Formula; Method; Singlet energy relative to the triplet [eV]
NV⁻ in 3C-SiC (cap: Sn) at strain ε = (−2, −2, +2)%; r2SCAN with broken-symmetry determinants; 0.19